PET-OMat-S (machine-learned potential) run on HfCd2 (Fd-3m) finished: unit-cell volume = 510.6 Å³, number of atoms in the cell = 24
PBEsol run on Na₃NbO₈ (I4̄2m, No. 121) finished: unit-cell volume = 295.6 Å³, number of atoms in the cell = 24
HSE06 run on Cs₄MgAs₂ (R3̄m, No. 166) finished: unit-cell volume (hexagonal axes) = 1035 Å³, number of formula units Z = 3
r2SCAN run on TbMn2Si2 (I4/mmm) finished: unit-cell volume = 166.3 Å³, number of atoms in the cell = 10, volume per atom = 16.63 Å³
rev-vdW-DF2 run on PbICl (P4/nmm, No. 129) finished: unit-cell volume = 183.6 Å³, number of atoms in the cell = 6, volume per atom = 30.60 Å³
HSE06 run on Ag₃Cu₃P₂S₈ (P1, No. 1) finished: unit-cell volume = 312.8 Å³, number of formula units Z = 1
r2SCAN run on Na₅Fe₃O₈ (C2/m, No. 12) finished: unit-cell volume (Z = 2) = 337.6 Å³
r2SCAN+rVV10 run on NdRuSi (P4/nmm, No. 129) finished: unit-cell volume = 122.0 Å³, number of formula units Z = 2
PBEsol run on Ga5PAs3Sb (Cm) finished: unit-cell volume (20 atoms) = 464.1 Å³
PBE run on Cd₂SSe (Cm, No. 8) finished: unit-cell volume (24 atoms) = 670.1 Å³, volume per atom = 27.92 Å³
LDA run on Ti₂Ni (I4/mcm, No. 140) finished: unit-cell volume = 166.1 Å³, number of atoms in the cell = 12
r2SCAN run on rhombohedral LaOF finished: unit-cell volume (hexagonal axes) = 287.1 Å³, number of formula units Z = 6